Computed values

DFT-r2SCAN gives magnesium indium gallium sulfide (MgInGaS4) (#74) a hole effective mass along the a axis of 0.70 m0, a m_h* along c of 1.3 m0 and a m_h* along b of 2.4 m0. r2SCAN+rVV10 predicts that amorphous (HfO2)0.414(Al2O3)0.183(SiO2)0.308(ZrO2)0.095 (remark: a learned potential made the glass; this method failed its lab check; its conductivities tend to be low) has an Allen-Feldman thermal conductivity at 100 K of 0.351 W/m·K, an Allen-Feldman thermal conductivity at 150 K of 0.502 W/m·K, an Allen-Feldman thermal conductivity at 200 K of 0.616 W/m·K, an Allen-Feldman thermal conductivity at 250 K of 0.702 W/m·K, an Allen-Feldman thermal conductivity at 400 K of 0.849 W/m·K and an Allen-Feldman thermal conductivity at 500 K of 0.899 W/m·K. MACE-MPA-0 (machine-learned potential) gives WPd6Zn (P4/mmm) a G_VRH of 81.87 GPa, a Young's modulus E in the Hill approximation of 213.8 GPa, an elastic stiffness c11 of 265.7 GPa, an elastic stiffness c12 of 146.6 GPa, an elastic stiffness c13 of 143.9 GPa and an elastic stiffness c33 of 249.7 GPa. DFT-r2SCAN predicts that V3Ni4Pt4 (Immm) has an average QTAIM charge of V of 1.22 e, an average QTAIM charge of Ni of 0.01 e and an average QTAIM charge of Pt of -0.92 e. r2SCAN with HSE06 band edges predicts that a vacant arsenic site in cristobalite-type AsBO4 (#82) (remark: further charges may be stable) has a transition level ε(3-/-) measured from the VBM of 4.53 eV and a transition level ε(3-/-) measured down from the CBM of 2.33 eV. r2SCAN+rVV10 predicts that Ga2Mg2Se3Te2 (0001) (#164) has a surface energy σ of 0.13 J m-2. DFT-r2SCAN gives the Fe-Ni compound FeNi3 (#166) an electric field gradient V_zz at Fe of 2.06 ×10²¹ V/m² and an EFG asymmetry parameter η at the Fe site of 0.00. DFT-HSE06 gives interstitial Cl at the PtSi(110)/Si(111) interface (1.3 × 10¹⁴ atoms per square centimeter) (remark: another sort of site lies lower; a lone dopant may differ; an idealized interface; the same calculation in r2SCAN failed its lab check) an n-type Schottky barrier Φ_Bn of 0.56 eV and a p-type Schottky barrier height of 0.59 eV.